DFT results

When As1 Cu1 In2 S2 (space group #119) is calculated with HSE06 hybrid DFT, the lattice thermal conductivity along a at 300 K by the Boltzmann equation in HSE06 is 6.95 W/(m K), the lattice thermal conductivity along b at 300 K by the Boltzmann equation in HSE06 is 6.95 W/(m K), the lattice thermal conductivity along c at 300 K by the Boltzmann equation in HSE06 is 5.74 W/(m K), the free path beyond which half of the heat is carried at 300 K by the Boltzmann equation in HSE06 is 169.3 nm, the mean lattice thermal conductivity with one isotope of each element at 300 K by the Boltzmann equation in HSE06 is 6.56 W/(m K) and the share of the heat-carrying phonons' scattering that is by four-phonon collisions in HSE06 at 300 K is 18.2 %. When Mg2InAsN4 (space group Pmn21) is calculated with HSE06 hybrid DFT, the lattice thermal conductivity along a at 300 K by the Boltzmann equation in HSE06 is 42.45 W/(m K), the lattice thermal conductivity along b at 300 K by the Boltzmann equation in HSE06 is 32.43 W/(m K), the lattice thermal conductivity along c at 300 K by the Boltzmann equation in HSE06 is 43.44 W/(m K), the free path beyond which half of the heat is carried at 300 K by the Boltzmann equation in HSE06 is 462.5 nm, the mean lattice thermal conductivity with one isotope of each element at 300 K by the Boltzmann equation in HSE06 is 40.01 W/(m K) and the share of the heat-carrying phonons' scattering that is by four-phonon collisions at 300 K by the Boltzmann equation in HSE06 is 2.3 %. When Au2 Mg1 O4 (space group #141) is calculated with HSE06 hybrid DFT, the lattice thermal conductivity along a at 300 K by the Boltzmann equation in HSE06 is 44.03 W/(m K), the lattice thermal conductivity along b at 300 K by the Boltzmann equation in HSE06 is 44.03 W/(m K), the lattice thermal conductivity along c at 300 K by the Boltzmann equation in HSE06 is 5.13 W/(m K), the free path beyond which half of the heat is carried at 300 K by the Boltzmann equation in HSE06 is 85.0 nm, the mean lattice thermal conductivity with one isotope of each element at 300 K by the Boltzmann equation in HSE06 is 31.12 W/(m K) and the share of the heat-carrying phonons' scattering that is by four-phonon collisions at 300 K by the Boltzmann equation in HSE06 is 9.1 %. When orthorhombic lanthanum indate is calculated with HSE06 hybrid DFT, the lattice thermal conductivity along a at 300 K by the Boltzmann equation in HSE06 is 3.52 W/(m K), the lattice thermal conductivity along b at 300 K by the Boltzmann equation in HSE06 is 3.56 W/(m K), the lattice thermal conductivity along c at 300 K by the Boltzmann equation in HSE06 is 3.64 W/(m K), the free path beyond which half of the heat is carried at 300 K by the Boltzmann equation in HSE06 is 35.6 nm, the mean lattice thermal conductivity with one isotope of each element at 300 K by the Boltzmann equation in HSE06 is 3.59 W/(m K) and the share of the heat-carrying phonons' scattering that is by four-phonon collisions at 300 K by the Boltzmann equation in HSE06 is 14.6 %. We ran HSE06+D3 on Ho2 I2 Si1 (space group #166) and found that its lattice thermal conductivity along a at 300 K by the Boltzmann equation in HSE06 is 8.02 W/(m K), its lattice thermal conductivity along b at 300 K by the Boltzmann equation in HSE06 is 8.02 W/(m K), its lattice thermal conductivity along c at 300 K by the Boltzmann equation in HSE06 is 1.75 W/(m K), its share of the heat-carrying phonons' scattering that is by four-phonon collisions at 300 K by the Boltzmann equation in HSE06 is 12.7 %, its lattice thermal conductivity in its best direction at 300 K by the Boltzmann equation in HSE06 is 8.02 W/(m K) and its free path beyond which half of the heat is carried at 300 K by the Boltzmann equation in HSE06 is 29.5 nm.